Cr5B2As (space group I4/mcm); r2SCAN; electronic density of states at the Fermi level N(E_F) 0.58 per eV per atom
Pna2₁ BeSiN₂ (010)/Pbcn AlTaO₄ (010) heterostructure; r2SCAN+rVV10 with HSE06 band edges; valence band offset ΔE_v (positive if lower in the substrate) 1.63 eV; conduction band offset ΔE_c (positive if lower in the substrate) 3.15 eV
Fm-3m CdF2(111) on Pc Ag2ZnSiS4(010); r2SCAN+rVV10; ideal work of separation 0.675 J m-2; shortest interfacial contact distance 1.98 Å; interfacial dipole -0.0480 eV
La₂Au (space group No. 225); r2SCAN; heat of formation -0.46 eV/atom